Calculated properties

formula	symmetry	theory	result
triclinic C20H13IO2S	P-1	r²SCAN+rVV10	formation energy relative to the convex hull 244 meV/atom; cohesive energy E_c 5.28 eV atom⁻¹; calculated density 1.83 g/cc; heat of formation with spin-orbit effects included -0.011 eV atom⁻¹
orthorhombic BaLaCuS3	Pnma	r²SCAN+rVV10	formation energy relative to the convex hull 14 meV/atom; cohesive energy E_c 5.31 eV atom⁻¹; calculated density 4.89 g/cc
monoclinic Ag2Hg3US6	C2/m	r²SCAN+rVV10	formation energy relative to the convex hull 113 meV/atom; cohesive energy E_c 3.24 eV atom⁻¹; calculated density 7.46 g/cc; heat of formation with spin-orbit effects included -0.496 eV atom⁻¹
tetragonal Rb4PaO5	I4	DFT-r2SCAN	formation energy relative to the convex hull 84 meV/atom; cohesive energy E_c 4.60 eV atom⁻¹; calculated density 5.09 g/cc; heat of formation with spin-orbit effects included -2.282 eV atom⁻¹